Crystal, Space group, Case, Functional, Remark, Result
Sc₂Nb₃Ge₃, "Amm2, #38", -, DFT (r2SCAN), -, formation energy from the elements -0.70 eV atom⁻¹
Li₂YbGeTe₄, "I4̄2m, #121", -, r2SCAN+rVV10, the magnetic order is undecided, max. atomic moment 0.10 μ_B; spontaneous magnetization 0.00 T
ordered In₀.₂₅Ga₀.₇₅Sb, "P4̄3m, #215", -, r2SCAN + spin-orbit coupling, "The undoped crystal's own electrons and holes change the coefficient by 10 μV/K or more up to 10¹⁹ per cm³ at 300 K, up to 10¹⁹ at 600 K and up to 10¹⁹ at 900 K, and the second set's often at heavier doping and lower temperature too. Those values, of which some even have their sign reversed, hang on the gap, and on giving electrons and holes the same relaxation time. r2SCAN can close a real gap", "thermopower S (undoped, T = 300 K) -57 μV/K; thermopower S (undoped, T = 600 K) -76 μV/K; thermopower S (undoped, T = 900 K) -107 μV/K"
Be₂PoTe, "I4̄2d, #122", -, "r2SCAN+rVV10, harmonic", -, "r2SCAN-calculated lowest optical vibrational frequency at Γ (minus sign for imaginary modes) 79 cm^-1; r2SCAN wavenumber of the highest optical mode at Γ excluding the non-analytical term 528 cm^-1; lowest cell-doubling phonon frequency (r2SCAN, negative if imaginary) 57 cm^-1; r2SCAN imaginary soft-mode frequency (most negative value, 0 if none) 0 cm^-1; ω_max (r2SCAN) 529 cm^-1; centre of gravity of the r²SCAN vibrational density of states 267 cm^-1"
PrSF, "P4/nmm, #129", T = 600 K, DFT (r2SCAN), -, frequency at which the normalised accumulated lattice thermal conductivity reaches 50% 68 cm^-1; frequency at which the normalised accumulated lattice thermal conductivity reaches 90% 167 cm^-1
ordered Hf₀.₅Zr₀.₅O₂, "Cmmm, #65", Ta-on-Zr substitution (TaZr), r2SCAN with HSE06 band edges, further charges may be stable, "0–0 transition energy for hole capture starting from charge state 0 4.43 eV; relaxation energy E_rel (hole capture, initial charge 0) 1.08 eV; mean phonon energy Eph for capture of a hole by the 0 charge state 81 meV; Huang–Rhys factor S (lower bound, hole capture, q = 0) 13.4; free-to-bound emission peak (radiative hole capture, initial q = 0) 3.35 eV"
VRh₄Pt, "Cmmm, #65", -, DFT (r2SCAN), -, shortest V–Rh distance 2.62 Å; shortest Rh–Pt distance 2.64 Å; distance between nearest rhodium atoms 2.67 Å
BaVOF5, Pbcm, -, DFT (r2SCAN), -, ΔE to next CB 0.00 eV; mh* 8.9 m0; valence band DOS mass 8.3 m0; effective density of states in the valence band at 300 K 6e+20 cm^-3; energy separation ΔE to the next valence band 0.00 eV
Y₄CuC₂S, "P6̄m2, #187", -, DFT (r2SCAN), -, electric field gradient Vzz at S 1.85 ×10²¹ V/m²; S quadrupolar asymmetry parameter ηQ 0.00; magnitude of the S quadrupole coupling constant 3.10 MHz; highest ν_NQR(S) 1.55 MHz
Co₃Ga, "P6₃/mmc, #194", -, DFT (r2SCAN), -, magnitude of the Ga quadrupole coupling constant 2.45 MHz; highest ν_NQR(Ga) 1.22 MHz
ordered Cd₀.₈Zn₀.₂Te, "R3m, #160", -, r2SCAN and r2SCAN+rVV10, signs depend on the cell's orientation, lattice contribution to the linear electro-optic coefficient r33 0.58 pm/V; lattice contribution to the linear electro-optic coefficient r22 -0.47 pm/V; lattice contribution to the linear electro-optic coefficient r51 -0.37 pm/V; lattice contribution to the linear electro-optic coefficient r13 -0.24 pm/V
Cs3NiCl5, C2/m, -, r2SCAN+U+rVV10, -, calculated minimum vertical gap between the valence and conduction bands 2.74 eV
vertical PtSTe/InSe heterostructure of monolayers, -, -, HSE06 with r2SCAN's spin-orbit shift, -, calculated energy gap of the bottom layer 2.39 eV; calculated energy gap of the top layer 1.23 eV
amorphous Co45Fe28B22Sc5, -, -, DFT (r2SCAN), a learned potential made the glass, density (d) 7.459 g cm⁻³; average coordination number 12.2; mean bond distance 2.459 Å; formation energy -0.0432 eV atom⁻¹
C₄H₁₆Mn₂N₂O₁₄P₂, "P2₁/c, #14", -, r2SCAN+U+rVV10, -, calculated minimum vertical gap between the valence and conduction bands 2.55 eV
TaPd₂Se₄, "Fd3̄m, #227", -, r2SCAN+rVV10, -, average volume per atom 21.6 Å^3/atom
Sm₂O₃, "P3̄m1, #164", -, DFT (r2SCAN), -, average frequency weighted by the Sm partial VDOS 144 cm^-1; average frequency weighted by the O partial VDOS 386 cm^-1
CdC₂H₃PO₃·H₂O, "Pmn2₁, #31", -, r2SCAN+rVV10, -, Δa/a (%) per 1% ΔV/V 0.23; per cent change in b-axis length for a unit-cell volume change of 1 per cent 0.63; per cent change in c-axis length for a unit-cell volume change of 1 per cent 0.14
CsRb₂Cl₃, "P3̄m1, #164", -, DFT (PBEsol), -, arithmetic mean of the Voigt and Reuss shear moduli 7.77 GPa; E_VRH 20.05 GPa; elastic stiffness c11 25.62 GPa; elastic stiffness c12 9.08 GPa; elastic stiffness c13 12.94 GPa
Hf₄GaAlC₂, "P6̄m2, #187", -, DFT (r2SCAN), -, Hf 5d contribution to N(EF) in states per eV per Hf atom 0.42; Ga 4s contribution to N(EF) in states per eV per Ga atom 0.024; Ga 4p contribution to N(EF) in states per eV per Ga atom 0.14; Al 3p contribution to N(EF) in states per eV per Al atom 0.13; C 2p contribution to N(EF) in states per eV per C atom 0.035
Ag(NO₃)₂, "C2/c, #15", -, r2SCAN+rVV10, -, net spin moment 0.00 μ_B/atom
Ti3BBi, P63/mmc, -, DFT (r2SCAN), -, 3d orbital population per Ti atom (occupied states) 3.0; mean energy of the filled titanium 3d states measured from the Fermi level -1.97 eV; 2p orbital population per B atom (occupied states) 2.5; mean energy of the filled boron 2p states measured from the Fermi level -3.11 eV; 6s orbital population per Bi atom (occupied states) 1.6; mean energy of the filled bismuth 6s states measured from the Fermi level -12.21 eV
Mg4ScS5, I4/mmm, -, DFT (r2SCAN), -, elastic shear modulus 55.3 GPa; Young's modulus 136 GPa; Poisson's ratio ν 0.23; theoretical density 2.84 g cm⁻³; modulus of hydrostatic compression 83.8 GPa; universal anisotropy factor AU 0.13
Cd2Sn2SbAs3, C2, interstitial H, a hydrogen-like model (on r2SCAN+rVV10's band mass), a hydrogen-like estimate, donor level below the CBM (HSE06) 0.00 eV; HSE06-calculated depth ΔE of the deepest defect level from the closer of Ec and Ev 0.00 eV